Computed values

We ran vdW-DF-cx on a neutral Pd antisite on the Se site (Pd_Se) (site 1 of 3) in PdNb2Se6 (C2/m) (45 atoms per supercell, pure elements as reference) (remark: doubtful: it includes the strain energy of another functional's geometry) and found that its E_form is 2.2 eV.

We ran HSE on the neutral Ga vacancy (V_Ga) (site 4 of 7) in Ga7PAs6 (Cm) (42 atoms per supercell, pure elements as reference) (remark: doubtful: it includes the strain energy of another functional's geometry) and found that its E_form is 4.4 eV.

We ran MS-PBEl on the neutral Lu vacancy (Vac_Lu) in LuVNO (P4/mmm) (32 atoms per supercell, pure elements as reference) (remark: doubtful: it includes the strain energy of another functional's geometry) and found that its E_form is 6.3 eV.

We ran PBEsol+D3 on a neutral K vacancy in KBe4As3 (P4/mmm) (32-atom cell, from the pure elements) (remark: doubtful: it includes the strain energy of another functional's geometry) and found that its E_form is 2.3 eV.

We ran BLYP on a neutral O vacancy (site 1 of 4) in Pb2HfTiO6 (Cm) (30-atom cell, from the pure elements) (remark: doubtful: it includes the strain energy of another functional's geometry) and found that its E_form is 4.7 eV.

When a neutral Hf vacancy in 1T-HfSe2 (P-3m1) (Hf-rich) is calculated with r²SCAN+rVV10, the E_form is 7.5 eV.

When a neutral Ge antisite on the Co site (Ge_Co) in Fe6CoGe (R-3m) (32 atoms per supercell, pure elements as reference) is calculated with PET-OMat-S (machine-learned potential), the E_form is -0.1 eV.

When a neutral F vacancy in MgZnPdF6 (P-31c) (F-rich) is calculated with r²SCAN, the E_form is 4.3 eV.

We ran GGA-PBEsol on a neutral Sr interstitial in Sr3Pd4Sb4 (Immm) (33-atom cell, from the pure elements) and found that its E_form is 1.1 eV.

We ran SevenNet-0 (machine-learned potential) on a neutral Ru antisite on the Ga site (Ru_Ga) in Y6RuGa2 (P31m) (27 atoms per supercell, pure elements as reference) (remark: doubtful: it relaxed to a cell whose proportions differ from the given one's by over 8%) and found that its E_form is 0.5 eV.

We ran r²SCAN on the neutral Ni vacancy (V_Ni) in half-Heusler MgNiBi (F-43m) (under nickel-rich conditions) and found that its E_form is 0.1 eV.

We ran r²SCAN on a neutral Ag antisite on the Y site (Ag_Y) in Ca3Y3AgS8 (R-3m) (30 atoms per supercell, pure elements as reference) and found that its E_form is 5.6 eV.

When the neutral S vacancy (V_S) in H2ZnSO5 (C2/c) (36 atoms per supercell, pure elements as reference) is calculated with r²SCAN+rVV10, the E_form is 14.0 eV.

When a neutral Co vacancy (site 1 of 4) in Mg3HfCo8 (P3m1) (36-atom cell, from the pure elements) is calculated with SevenNet-0 (machine-learned potential), the E_form is 1.1 eV.

When a neutral N interstitial defect (N_i) in Mg14AgIn (P4/mmm) (32 atoms per supercell, pure elements as reference) is calculated with HSE (remark: doubtful: it includes the strain energy of another functional's geometry), the E_form is -1.2 eV.

When the neutral Ir vacancy (V_Ir) in HfIr2Zn (Fm-3m) (32 atoms per supercell, pure elements as reference) is calculated with r²SCAN+SOC, the E_form is 1.7 eV.

When a neutral Al-on-Rh antisite in Hf3Rh2NiInAl2 (Cm) (27-atom cell, from the pure elements) is calculated with HSE (remark: doubtful: it includes the strain energy of another functional's geometry), the E_form is 1.8 eV.

When a neutral Mg antisite on the Ir site (Mg_Ir) (6-fold site) in C14 MgIr2 (Ir-rich case, periodic cell with 36 atoms) is calculated with GGA-PBEsol, the E_form is 0.9 eV.

When a neutral Sn vacancy (site 1 of 3) in CdSnO2 (P1) (24-atom cell, from the pure elements) is calculated with HSE06+D3(BJ) (remark: doubtful: it includes the strain energy of another functional's geometry), the E_form is 6.5 eV.

We ran r²SCAN+U on the neutral Co vacancy (V_Co) in CoSb2O6 (cobalt(II) antimonate) (P4_2/mnm) (under cobalt-rich conditions) and found that its E_form is 5.4 eV.

When the neutral O vacancy (V_O) in Lu2Cu2O5 (Pna2_1) (Wyckoff position 4a at (0.12, 0.33, 0.16), O-rich limit) is calculated with r²SCAN, the E_form is 3.3 eV.

We ran r²SCAN+SOC on a neutral Mg antisite on the Au site (Mg_Au) in BaMgAuZn (R3m) (32 atoms per supercell, pure elements as reference) (remark: doubtful: it includes the strain energy of another functional's geometry) and found that its E_form is 1.8 eV.

When the neutral Ca vacancy (Vac_Ca) in cavoite (CaV3O7) (under calcium-rich conditions) is calculated with r²SCAN+U, the E_form is 7.5 eV.

When the neutral Ru vacancy (V_Ru) in Ru7B3 (P6_3mc) (Ru-rich chemical potential, lattice site 6c, frac. coords. [0.46, 0.54, 0.5]) is calculated with r²SCAN, the E_form is 1.3 eV.

When a neutral O vacancy in PbBe3O4 (P-62c) (O-rich) is calculated with r²SCAN, the E_form is 5.8 eV.

When the neutral Ga vacancy (V_Ga) (site 1 of 5) in InGa5P4As2 (Pm) (24 atoms per supercell, pure elements as reference) is calculated with TPSS (remark: doubtful: it includes the strain energy of another functional's geometry), the E_form is 3.5 eV.

We ran r²SCAN+rVV10 on the neutral S vacancy (V_S) in Li4Cd2As2S (P-3m1) (under sulfur-rich conditions) and found that its E_form is 5.0 eV.

We ran r²SCAN on a neutral Al antisite on the Ti site (Al_Ti) in TiAl2 (Pmmn) (Al-rich case, periodic cell with 24 atoms) and found that its E_form is -0.5 eV.

We ran r²SCAN on a neutral Ba vacancy in BaCu2Sb2 (I4/mmm) (site 4e at 0 0 0.33, Ba-rich) and found that its E_form is 3.8 eV.

We ran r²SCAN on the neutral Ga vacancy (V_Ga) in In3Ga5O12 (Ia-3d) (lattice site 24d, (x, y, z) = (0.38, 0, 0.25), μ_Ga at the Ga-rich limit) and found that its E_form is 8.1 eV.

We ran HSE on a neutral H interstitial defect (H_i) in Ag2Cr3TaS8 (P2/m) (28 atoms per supercell, pure elements as reference) (remark: not the ground state; doubtful: it includes the strain energy of another functional's geometry) and found that its E_form is 2.3 eV.